Computed values

CO2 (space group P42/mnm) by HSE06+D3 → unit cell volume (Z = 2) 90.98 Å³
AgCuTeO (space group P4/nmm) by DFT (PBEsol) → unit cell volume 147.7 Å³, number of formula units Z 2, volume per atom 18.47 Å³
Mo₂GaC MAX phase by r2SCAN meta-GGA → unit cell volume 106.1 Å³, number of atoms in the cell 8, volume per atom 13.26 Å³
TaMoSi₂C₄ (space group P3m1, trigonal) by DFT (PBEsol) → unit cell volume 189.3 Å³, number of atoms in the cell 16
Mg₃Ag₄ (space group I4/mmm, tetragonal) by r2SCAN meta-GGA → unit cell volume 255.5 Å³, number of formula units Z 2
Mg3Pt2In2 (space group R-3m) by BEEF-vdW → unit cell volume (hexagonal axes) 419.5 Å³, number of atoms in the cell 21, volume per atom 19.98 Å³
TaAsS (space group Immm, orthorhombic) by r2SCAN meta-GGA → unit cell volume (12 atoms) 210.9 Å³
Hf2ZnNi3Al2 (space group P-4m2) by r2SCAN meta-GGA → unit cell volume 114.0 Å³, number of atoms in the cell 8, volume per atom 14.25 Å³